Computed values

Q: What does DFT-r2SCAN give for CaRhGe (P4/nmm)?
A: The magnetic moment is 0.00 Bohr magnetons per atom.

Q: What does BEEF-vdW give for Fe2Rh5Ni (I4/mmm)?
A: The magnetic moment is 0.00 Bohr magnetons per atom.

Q: What does rMS-RPBEl give for TiIrAg2 (P4/mmm)?
A: The magnetic moment is 0.20 Bohr magnetons per atom.

Task: estimate the TPSS result for MnCrB2 (Amm2) (in the WCrB2 lattice).
Answer: magnetic moment 0.68 Bohr magnetons per atom

Q: What does DFT (LDA) give for ordered Ba0.5Sr0.5MnSnSb (Amm2)?
A: The magnetic moment is 0.93 Bohr magnetons per atom.

Q: What does r2SCAN+rVV10 give for Ba4PtHgI2 (P2/m)?
A: The magnetic moment is 0.00 Bohr magnetons per atom.

Task: estimate the r2SCAN+rVV10 result for TiMoN4H2 (Pm).
Answer: magnetic moment 0.00 Bohr magnetons per atom

Task: estimate the B1WC result for Cs2NaMnH6 (P-3m1).
Answer: magnetic moment 0.20 Bohr magnetons per atom